First-principles data

Within DFT (r2SCAN), CaAu4In (space group Cmmm) is found to have an electronic DOS at the Fermi energy of 0.31 per eV per atom.
PrNi2B2C (space group I4/mmm) (element: Ni) was studied in r2SCAN, harmonic, where its softest optical mode frequency at the Γ point (r2SCAN, negative for an unstable mode) equals 137 1/cm, its ω_max(Γ) (r2SCAN, no LO-TO splitting) equals 1248 1/cm, its r2SCAN frequency of the softest cell-doubling mode (imaginary shown as negative) equals 94 1/cm, its frequency of the leading phonon instability in r²SCAN (negative, 0 if no mode is unstable) equals 0 1/cm, its ω_max (r2SCAN) equals 1252 1/cm and its average phonon frequency (r2SCAN) equals 367 1/cm.
Within r2SCAN+rVV10 with HSE06 band edges, Ni(001) deposited on Si3N4(0001) (α-silicon nitride type) is found to have a Schottky barrier height for electrons of 3.86 eV.
GaAu2Rb (001) (space group Pmna) was studied in DFT (r2SCAN), where its surface energy per unit area equals 0.25 J/m2.